We ran r2SCAN+rVV10 on V₃S (110) on Au (110) and found that its work of interfacial separation is 2.28 J m-2, its shortest interfacial contact distance is 2.57 angstrom and its junction contact potential is -0.898 eV.
We ran r2SCAN+rVV10 on InLa₂Sb (Cmcm, orthorhombic) and found that its ε_1 at 633 nm is 7.7 and its imaginary part of the dielectric function at 633 nm is 14.
When an InSe (0001) [P-6m2]/cubic CdS (111)A junction is calculated with r2SCAN+rVV10 with HSE06 band edges, the valence-band offset (InSe minus CdS) is -0.19 eV and the conduction-band offset (InSe minus CdS) is -1.20 eV.
We ran r2SCAN+U on iron iodine boracite (Fe₃B₇O₁₃I) (R3c, rhombohedral) and found that its magnitude of the spin contribution to the iron magnetic moment in the presence of SOC is 3.40 μ_B.
When neutral antisite niobium on the titanium sublattice in NbTi₂Ge₂ (P4/mbm, tetragonal) (supercell of 40 atoms) is calculated with r²SCAN, the DOS near E_F (about ±0.4 eV) is 0.480 states/eV per atom.
When In₄IrBa (Pmma, orthorhombic) is calculated with r2SCAN with spin–orbit coupling (remark: The undoped crystal's own electrons and holes change the coefficient by 10 μV/K or more up to 10²⁰ per cm³ at 300 K, up to 10²¹ at 600 K and up to 10²¹ at 900 K, and the second set's often at heavier doping and lower temperature too. Those values hang on the overlap, and on giving electrons and holes the same relaxation time. HSE06 gives these bands no gap), the c-axis electrical conductivity per relaxation time σ/τ of the undoped material at 300 K is 150 ×10¹⁸ per Ω m s, the c-axis electrical conductivity per relaxation time σ/τ of the undoped material at 600 K is 140 ×10¹⁸ per Ω m s and the c-axis electrical conductivity per relaxation time σ/τ of the undoped material at 900 K is 140 ×10¹⁸ per Ω m s.
When FeZnCuLaO₆ (Pc, monoclinic) is calculated with r2SCAN+U, the Néel transition temperature is 50 K, the magnetic ordering temperature in the mean-field approximation is 73 K, the θ_CW is -9.2 K, the spin-wave bandwidth is 14 meV, the speed of the fastest magnons is 3.8 km/s and the lowest magnon propagation speed is 2.1 km/s.
When Eu2YTaO6 (P21/c) is calculated with r²SCAN, the net spin moment is 0.00 μB per atom.